Computed values

We ran DFT (r2SCAN) on Ti2P in I4/mmm and found that its electronic DOS at the Fermi energy is 0.55 per eV per atom.

When Au4 Sc2 Zn3 in C2/m is calculated with DFT (r2SCAN), the electronic DOS at the Fermi energy is 0.45 per eV per atom.

When Cu1 In1 Y1 in P63/mmc is calculated with DFT (r2SCAN), the electronic DOS at the Fermi energy is 0.49 per eV per atom.

We ran DFT (r2SCAN) on ScMg3Zr2 in C2/m and found that its electronic DOS at the Fermi energy is 0.90 per eV per atom.

When Ni1 Ru1 Sc1 Zn1 in F-43m is calculated with DFT (r2SCAN), the electronic DOS at the Fermi energy is 0.64 per eV per atom.

When Ag1 Ca2 Ir3 Sn4 in P-4m2 is calculated with DFT (r2SCAN), the electronic DOS at the Fermi energy is 0.55 per eV per atom.

We ran DFT (r2SCAN) on Ti6WGa5 in C2/m and found that its electronic DOS at the Fermi energy is 0.74 per eV per atom.

We ran DFT (r2SCAN) on Ge3 La2 O2 Y4 in I4/mmm and found that its electronic DOS at the Fermi energy is 0.44 per eV per atom.

When Al4 Au3 La2 Si2 in Cmmm is calculated with DFT (r2SCAN), the electronic DOS at the Fermi energy is 0.34 per eV per atom.

We ran DFT (r2SCAN) on Co1 Ga1 Nb1 in P63/mmc and found that its electronic DOS at the Fermi energy is 0.58 per eV per atom.

When Ag3OsBr9 in Cc is calculated with r2SCAN+rVV10, the electronic DOS at the Fermi energy is 0.38 per eV per atom.

We ran DFT (r2SCAN) on Ba3 Ge2 In2 in Immm and found that its electronic DOS at the Fermi energy is 0.36 per eV per atom.